DFT results

We ran rev-vdW-DF2 on rhombohedral P3SiW in R3m and found that its cell volume V (hexagonal axes, 15 atoms) is 245.4 Å³ and its volume per atom is 16.36 Å³.

We ran rVV10 on trigonal PtS4Ti in P-3m1 and found that its unit cell volume (Z = 1) is 118.1 Å³.

When tetragonal Hf2O6Ti in P4_2/mnm is calculated with HSE, the conventional cell volume is 212.1 Å³ and the number of atoms in the cell is 18.

We ran GGA-PBEsol on hexagonal CdIrLa in P-62m and found that its cell volume (9 atoms) is 199.8 Å³.

When monoclinic Ir2MoNi2W in P2_1/m is calculated with LDA, the unit cell volume is 156.1 Å³, the number of formula units Z is 2 and the volume per atom is 13.01 Å³.

We ran BLYP+U on trigonal Ce2O6Zr in P-3m1 and found that its volume of the unit cell (9 atoms) is 120.9 Å³ and its volume per atom is 13.43 Å³.

When monoclinic GaLa2Rh in P2_1/m is calculated with GGA-PBEsol, the unit cell volume is 199.1 Å³ and the number of formula units Z is 2.

We ran rev-vdW-DF2 on BiIn2YTe6 in Cm and found that its volume of the conventional unit cell is 667.4 Å³, its number of atoms in the cell is 20 and its volume per atom is 33.37 Å³.

When tetragonal Cu2InTi2 in P4/mbm is calculated with r²SCAN, the conventional cell volume is 155.9 Å³, the number of atoms in the cell is 10 and the volume per atom is 15.59 Å³.

We ran PET-OMAD-S (machine-learned potential) on tetragonal AsMg2Na2P in P-4m2 and found that its unit cell volume is 131.7 Å³, its number of atoms in the cell is 6 and its volume per atom is 21.95 Å³.

When tetragonal Ge4S5Zn in I4/mmm is calculated with WC, the volume of the conventional unit cell is 379.3 Å³ and the number of atoms in the cell is 20.

We ran LAK on bcc Ta and found that its volume of the conventional unit cell (2 atoms) is 37.94 Å³.